Calculated properties

Task: estimate the DFT (r2SCAN) result for a (301) slab of Ga₂MgEr₂ (P4/mbm).
Answer: vacuum work function 3.7 eV

Q: What does hybrid DFT (HSE06) give for the (110) surface of Pd4P (I41/a) (3.6 Å film)?
A: The vacuum work function is 4.8 eV.

Q: What does DFT (r2SCAN) give for a (112̄0) slab of Al₃Ni₄Ge (R3) (terminated by half a layer of Al over Al and NiGe)?
A: The vacuum work function is 4.3 eV.

Q: What does DFT (r2SCAN) give for a (0001) slab of Pd₂₅Ge₉ (P3̄) (terminated by 3 Pd over Ge)?
A: The vacuum work function is 4.5 eV.